First-principles data

formula, space group, theory, remark, total magnetic moment [μB per formula unit]
K2Mg2AsP, Pmna, DFT-HSE06, -, 0.00
Tl2CuRhCl6, R3, r²SCAN+rVV10, -, 0.00
MgVO3, Cmcm, r²SCAN+U, -, 0.00
Y2Te3, Immm, HSE06+D3, -, 0.00
Cr3NAs, I4/mcm, TM, "doubtful: the cells may be in different spin or electronic states, so their differences needn't come from the stated change", 2.64
BaIn6Sb2, P4/mmm, DFT-r2SCAN, -, 0.00
Mn3Nb8O16, P-1, DFT-r2SCAN, -, 0.00
In2Se3, P-3m1, r²SCAN+rVV10, -, 0.00
Ba3Au2O6, C2/m, r²SCAN+rVV10, -, 0.00
LiBa, Pm-3m, DFT-r2SCAN, -, 0.00
PdSnF6, Fm-3m, DFT-HSE06, -, 0.00
Mo2N, P4/nmm, revTPSS, -, 0.00
ScZr2V3N3, Pmm2, DFT-r2SCAN, -, 0.06
AuNiF6, P-3, MS0, another spin order may be lower, 1.01
TiSb2, I4/mcm, r²SCAN+rVV10, -, 0.00
Cu5AlS4, P-42m, DFT-r2SCAN, -, 0.00
N2S3O, Cc, r²SCAN+D4, -, 0.00
Hg2CdI6, C2/c, r²SCAN+rVV10, -, 0.00
covellite CuS, P63/mmc, DFT-r2SCAN, -, 0.00
VFe2SnPb2, Amm2, DFT-r2SCAN, another spin order may be lower, 6.66
Ag3Rh, P-6m2, DFT-PBE, doubtful, 0.38
Cu3ZnAl2, P-3m1, DFT-r2SCAN, -, 0.00
WFe2B3, C2/m, DFT-PBE, another spin order may be lower, 3.01
Ba4AlNbO8, Cmmm, DFT-r2SCAN, -, 0.00
ZrMo3O8, P-3m1, DFT-r2SCAN, -, 0.00
La(SH)2Cl, P21/m, r²SCAN+rVV10, -, 0.00
cubic K2SiF6, Fm-3m, DFT-r2SCAN, -, 0.00
MoCoGa, I4mm, DFT-PBEsol, -, 0.25
NaTa12Nb4W5TeSe, P4mm, DFT-r2SCAN, -, 0.00
P4O7S, Cm, r²SCAN+rVV10, -, 0.00
Mg6Hf9N16, P2, DFT-HSE06, -, 0.00
NaWO3, Pm-3m, DFT-r2SCAN, -, 0.00